PBEsol predicts that NiIrMnNb (Pmmm) has a lowest zone-centre optic mode frequency (negative when imaginary) of 158.3 cm-1.